Simulation summary

indium(II) sulfide [Pnnm]; DFT-r2SCAN; volume of the unit cell (Z = 4) 198.7 Å³; volume per atom 24.83 Å³
NbTaCN [R-3m]; PET-OMAD-S (machine-learned potential); volume of the unit cell (hexagonal axes) 259.2 Å³; number of formula units Z 6; volume per atom 10.80 Å³
Sn2Pb3SeTe4 [Imm2]; DFT-r2SCAN; volume of the unit cell (20 atoms) 661.9 Å³
MgCdO2 [Fd-3m]; DFT-r2SCAN; volume of the unit cell (64 atoms) 716.2 Å³
CoRu2Nb [Pmm2]; r2SCAN+rVV10; volume of the unit cell (Z = 2) 108.1 Å³
Pt2IrHf [Cmcm]; DFT-r2SCAN; volume of the unit cell 505.6 Å³; number of atoms in the cell 32; volume per atom 15.80 Å³
Sr2PtCu3As4 [P-4m2]; DFT-r2SCAN; volume of the unit cell (10 atoms) 189.7 Å³
tetragonal AIS; LAK; volume of the unit cell (Z = 4) 416.3 Å³; volume per atom 26.02 Å³
Ga4NAs2Sb [I-4]; DFT-HSE06; volume of the unit cell 329.9 Å³; number of atoms in the cell 16; volume per atom 20.62 Å³
Ta2Nb7 [C2/m]; DFT-r2SCAN; volume of the unit cell (18 atoms) 324.7 Å³
BaLaMnO4 [I4mm]; MACE-MPA-0 (machine-learned potential); volume of the unit cell (Z = 2) 211.1 Å³
SnNb2ZrH6 [I4/mmm]; DFT-r2SCAN; volume of the unit cell (Z = 4) 395.6 Å³; volume per atom 9.890 Å³
SnGe3Si [Imm2]; GFN1-xTB (tight binding); volume of the unit cell 503.2 Å³; number of formula units Z 4; volume per atom 25.16 Å³
FeTaGe [P63mc]; DFT-r2SCAN; volume of the unit cell 88.24 Å³; number of atoms in the cell 6
CrBaTe3 [Pbcm]; r2SCAN+rVV10; volume of the unit cell 613.4 Å³; number of atoms in the cell 20; volume per atom 30.67 Å³
V4SrO9 [P4/n]; r2SCAN+U; volume of the unit cell 371.8 Å³; number of atoms in the cell 28
RhRbTe2 [R-3m]; LAK; volume of the unit cell (hexagonal axes) 372.3 Å³; number of formula units Z 3; volume per atom 31.03 Å³
Cu4O [C2/m]; DFT-r2SCAN; volume of the unit cell 1968 Å³; number of atoms in the cell 160
hafnium dioxide [P3121]; PET-OMat-S (machine-learned potential); volume of the unit cell 224.0 Å³; number of atoms in the cell 9; volume per atom 24.89 Å³
P8S19 [R3]; r2SCAN+D4; volume of the unit cell (hexagonal axes) 2146 Å³; number of formula units Z 3; volume per atom 26.49 Å³
Ag2Zn3Tl3 [R32]; HSEsol; volume of the unit cell (hexagonal axes) 474.3 Å³; number of formula units Z 3
MoWSe6 [P4/mmm]; DFT (LDA); volume of the unit cell 233.3 Å³; number of formula units Z 1
AlNi2Co [R3m]; PET-OMat-S (machine-learned potential); volume of the unit cell (hexagonal axes) 138.4 Å³; number of formula units Z 3; volume per atom 11.54 Å³
Rh5Ga3O12 [R3]; DFT-r2SCAN; volume of the unit cell (hexagonal axes) 616.8 Å³; number of atoms in the cell 60; volume per atom 10.28 Å³